{"formula": "Al6PtCo", "sg": "P-6m2", "xc": "MACE-MPA-0 (machine-learned potential)", "unit-cell volume [Å³]": 119.6, "number of atoms in the cell": 8}
{"formula": "Na2B14P2O5N14H2", "sg": "P-1", "xc": "r2SCAN+rVV10", "unit-cell volume [Å³]": 804.2, "number of atoms in the cell": 78}
{"formula": "AuLaO3", "sg": "P2/c", "xc": "HSE06", "unit-cell volume (Z = 2) [Å³]": 147.5}
{"formula": "TiAg3S4", "sg": "I-42m", "xc": "r2SCAN", "unit-cell volume (Z = 2) [Å³]": 364.0}